At the AMSET without the carriers' screening of phonons (r2SCAN's bands fitted to HSE06's, with spin-orbit coupling) level, CdSiSb2 (I-42d) shows a mobility of holes at 600 K by AMSET of 300 cm²/(V s), a peak power factor with holes at 600 K by AMSET of 37.8 μW/(cm K²), a Seebeck coefficient with 10¹⁹ holes per cm³ at 600 K by AMSET of 287 μV/K, a peak figure of merit with holes at 600 K for an assumed lattice of 0.97, a mobility of holes at 600 K by AMSET along the second-best axis of 267 cm²/(V s) and a rate at which polar phonons scatter holes in the pure crystal at 600 K of 17.1 per ps. According to r2SCAN+rVV10, the Pt₂Si(112) (I4/mmm)/Zn₃P₂(100) (P4₂/nmc) interface (remark: this method failed a lab check: work of separation) has a work of separation of 2.03 J/m². According to r2SCAN+rVV10, amorphous In39Ga30Zn19Sn12 oxide (remark: a learned potential made the glass) has an electronic dielectric constant of 4.17 and a static dielectric constant of 14.8. According to r2SCAN+U, schafarzikite-type NiSb₂O₄ has a formation energy of -1.45 eV per atom. At the r2SCAN+rVV10 level, P-3m1 La2O3(0001) on C2/m In2Ge2O7(110) shows a work of separation of 1.52 J/m², a shortest distance across of 2.08 Å and an interface dipole of -0.980 eV. According to DFT (r2SCAN), the (001) surface of YbNi2B2C (I4/mmm) (ending in YbC over B) has a work function of 3.15 eV. At the DFT (r2SCAN) level, ordered Ge₀.₅Si₀.₅ (No. 164) shows a bulk modulus of 84 GPa. According to DFT (r2SCAN), SnMgCa₂ (No. 123) has a states at the Fermi level of 0.30 per eV per atom. According to r2SCAN+rVV10 shifted to the HSE06 gap, C16H16N2O3 (P-1) has a refractive index at long wavelengths of 1.86, an electronic permittivity of 3.45, a refractive index at 589 nm of 1.95, a birefringence at long wavelengths of 0.459, a birefringence at 589 nm of 0.595 and a Abbe number of 11. At the DFT (r2SCAN) level, Ta4GeP (P4/mcc) shows a quadrupole coupling size (Ge) of 56.3 MHz, a highest NQR line (Ge) of 9.38 MHz, a field gradient Vzz (P) of 6.42 ×10²¹ V/m² and a field gradient's asymmetry (P) of 0.00. At the DFT (r2SCAN) level, V2PtGa (P4/mmm) shows an absorption of a small sphere in water (400 to 700 nm) of 13 μm²/μm³ and an absorption of a small sphere in water (700 to 1350 nm) of 5.2 μm²/μm³. According to DFT (r2SCAN), Rh₂Sc₃Si₃ (No. 63) has a nearest neighbours (Rh–Si) of 2.37 Å and a nearest neighbours (Sc–Si) of 2.76 Å. At the DFT (r2SCAN) level, GaInAu₃Ag (No. 11) shows a unscreened plasma energy of free electrons of 6.48 eV, a least unscreened plasma energy over polarisations of 6.06 eV, a lowest plasmon of 10.34 eV, a plasmonic quality −ε1/ε2 at 633 nm of 1.2, a sunlight absorbed by an opaque piece of 22 % and a daylight through a 10 nm film of 23 %. According to r2SCAN shifted to the HSE06 gap, Na₂SiTeO₆ (No. 146) has a refractive index at long wavelengths of 1.73, an electronic permittivity of 2.98, a refractive index at 589 nm of 1.75, a birefringence at long wavelengths of 0.078, a birefringence at 589 nm of 0.085 and a Abbe number of 50. At the hybrid DFT (HSE06) level, ZrMgBa₂Se₅ (No. 36) shows a theoretical band gap of 1.48 eV. At the r2SCAN+rVV10 level, CeCl3·7H2O (P-1) shows a distance to the next valence band of its spin of 0.00 eV. According to DFT (r2SCAN), CoNiPd2 (Fm-3m) has a theoretical band gap of 0.00 eV. According to r2SCAN with HSE06 band edges, Cl at the O position in ScLiO₂ (No. 141) (remark: further charges may be stable) has a zero phonon line (hole capture at charge 0) of 5.21 eV, a relaxation energy (hole capture at charge 0) of 0.93 eV, a mean phonon energy (hole capture at charge 0) of 69 meV, a lower bound on the Huang Rhys factor (hole capture at charge 0) of 13.5, a classical barrier to nonradiative capture (hole capture at charge 0) of 4.91 eV and an emission peak if radiative (hole capture at charge 0) of 4.28 eV. According to DFT-PBEsol, AgBaP (No. 109) has a lattice constant a of 4.431 Å, a lattice constant c of 15.25 Å, a density of 6.126 g/cm³ and a mean distance to the nearest neighbour of 2.816 Å. At the DFT (r2SCAN) level, Ta₂HfSb (No. 63) shows a states at Fermi level with spin-orbit coupling of 0.48 per eV per atom. According to DFT-PBEsol, PtNb₅ (No. 12) has a volume of 17.1 Å³ per atom. According to DFT (r2SCAN), PdAgZnGa (F-43m) has a colour CIELAB (L*) of 76, a colour CIELAB (a*) of 18, a colour CIELAB (b*) of 6 and a colour CIELAB (C*) of 19. Measurements on V (bcc, Im-3m) find a mean surface energy of 2.5 J/m². According to DFT (r2SCAN), the (20-23) surface of hcp V (P63/mmc) (remark: perhaps lowered by a distortion) has a surface energy of 1.66 J/m². According to DFT (r2SCAN), Ag₆Ca₁₂Sr (No. 204) has a bulk modulus of 23 GPa. At the r2SCAN+rVV10 with HSE06 band edges level, a S vacancy defect in ordered SrSe₀.₇₅S₀.₂₅ (No. 166) (in the growth limit that most favours this defect) (remark: further charges may be stable) shows a formation energy with Fermi level at valence band top (charge +2) of -3.35 eV, a formation energy with Fermi level at valence band top (charge +1) of -2.11 eV and a formation energy with Fermi level at valence band top (charge 0) of 0.40 eV. At the DFT (r2SCAN) level, ordered Zr₀.₅Ti₂.₅N₂ (No. 12) shows a bulk modulus of 212 GPa. According to DFT (r2SCAN), Pd₆MnLa (No. 225) has a formation energy of -0.56 eV per atom. According to r2SCAN+rVV10, ThRbTe₂Br (No. 11) has an energy above hull of 47 meV/atom, a cohesive energy of 4.34 eV/atom, a density of 5.24 g/cm³ and a formation energy with spin-orbit coupling of -1.599 eV/atom. According to r2SCAN+U, V₂CoO₆ (No. 14) has a field gradient Vzz (Co) of -9.83 ×10²¹ V/m², a field gradient's asymmetry (Co) of 0.38, a quadrupole coupling size (Co) of 99.8 MHz, a highest NQR line (Co) of 21.1 MHz, a field gradient Vzz (V) of 3.97 ×10²¹ V/m² and a field gradient's asymmetry (V) of 0.58. At the DFT (r2SCAN) level, Nd3FeSn (Pm-3m) (remark: doubtful) shows a volume of 27.1 Å³ per atom. At the r2SCAN+rVV10 shifted to the HSE06 gap level, Rb2Cd2PdBr8 (C2/m) shows an onset of direct absorption at 1 per μm of 2.90 eV, a theoretical onset above band gap of 0.04 eV, an onset of direct absorption at 10 per μm of 3.76 eV, a direct absorption at 589 nm of 0.00 per μm and an efficiency of an ideal solar cell 0.5 μm thick by direct absorption of 4.6 %. At the r2SCAN+rVV10 level, HgBa₂S₃ (No. 62) shows an elastic constant (C11) of 72.2 GPa, an elastic constant (C12) of 34.5 GPa, an elastic constant (C13) of 32.5 GPa, an elastic constant (C22) of 86.5 GPa, an elastic constant (C23) of 26.3 GPa and an elastic constant (C33) of 77.8 GPa.